Q: What does r²SCAN+rVV10 give for trigonal KLiZrF6 (P312, No. 149)?
A: The conventional cell volume is 139.9 Å³ and the number of formula units Z is 1.

Q: What does DFT-r2SCAN give for tetragonal Be4ReN5 (I-4, No. 82)?
A: The unit cell volume is 173.8 Å³, the number of atoms in the cell is 20 and the volume per atom is 8.690 Å³.

Task: estimate the SOGGA result for trigonal MgZn2O3 (P31m, No. 157).
Answer: volume of the conventional unit cell 141.7 Å³ and number of formula units Z 2

Q: What does DFT-PBEsol give for tetragonal K2BrF (P4/mmm, No. 123)?
A: The volume of the conventional unit cell (4 atoms) is 115.5 Å³.